1. A15 tantalum metal: r2SCAN meta-GGA conventional cell volume 148.5 Å³, number of atoms in the cell 8
2. Bi2Pt (space group Fm-3m): optB88-vdW conventional cell volume 330.7 Å³, number of atoms in the cell 12, volume per atom 27.56 Å³
3. Ga2AlN2P (space group Imm2): PET-MAD-S 1.6 (machine-learned potential) conventional cell volume 164.1 Å³, number of atoms in the cell 12
4. Mg2TeO5 (space group C2/c): HSE06 hybrid DFT conventional cell volume (Z = 4) 353.6 Å³, volume per atom 11.05 Å³
5. V2Al (space group I4/mmm): MACE-MPA-0 (machine-learned potential) conventional cell volume 84.43 Å³, number of formula units Z 2
6. Ba3N10 (space group C2/m): r2SCAN meta-GGA conventional cell volume (26 atoms) 462.3 Å³, volume per atom 17.78 Å³
7. VNbCB (space group R3m): DFT (PBE) conventional cell volume (hexagonal axes) 127.3 Å³, number of atoms in the cell 12
8. cubic lanthanum cobalt oxide: r2SCAN meta-GGA conventional cell volume (5 atoms) 54.45 Å³
9. CoAg (space group R-3m): r2SCAN meta-GGA conventional cell volume (hexagonal axes) 86.19 Å³, number of formula units Z 3
10. WRuAl2 (space group Ama2): r2SCAN+D3(BJ)-ATM conventional cell volume 230.9 Å³, number of formula units Z 4
11. La5PdIn2 (space group Pbam): r2SCAN meta-GGA conventional cell volume 511.7 Å³, number of formula units Z 2
12. Zr3MnAl3Si2 (space group P-62m): r2SCAN meta-GGA conventional cell volume 149.7 Å³, number of atoms in the cell 9
13. HCdSCl (space group P63mc): PET-OMat-S (machine-learned potential) conventional cell volume 180.7 Å³, number of atoms in the cell 8
14. WCo6 (space group I4/mmm): DFT (PBEsol) conventional cell volume 156.0 Å³, number of atoms in the cell 14
15. AgBiSTe (space group R3m): HSE06 hybrid DFT conventional cell volume (hexagonal axes, 12 atoms) 308.8 Å³
16. NiHg4 (space group Im-3m): rev-vdW-DF2 conventional cell volume 231.3 Å³, number of formula units Z 2
17. Sn2S3Te (space group Pm): HSE06+D3(BJ) conventional cell volume 143.9 Å³, number of formula units Z 1
18. KZnN (space group P4/nmm): r2SCAN+rVV10 conventional cell volume (6 atoms) 91.02 Å³, volume per atom 15.17 Å³
19. Sr5PoSe4 (space group I4/m): r2SCAN+rVV10 conventional cell volume 644.4 Å³, number of atoms in the cell 20
20. ZrCuSiP (space group P4/nmm): r2SCAN meta-GGA conventional cell volume (Z = 2) 121.8 Å³, volume per atom 15.22 Å³
21. CaPb3 (space group Pm-3m): RPBE conventional cell volume 127.2 Å³, number of atoms in the cell 4
22. Lu3AlO (space group Pm-3m): mBEEF conventional cell volume (Z = 1) 96.21 Å³, volume per atom 19.24 Å³
23. NH4LiSeO4 (space group Pna21): r2SCAN meta-GGA conventional cell volume (44 atoms) 464.6 Å³, volume per atom 10.56 Å³
24. Rb2SnAs2 (space group Ibam): r2SCAN meta-GGA conventional cell volume (20 atoms) 737.2 Å³, volume per atom 36.86 Å³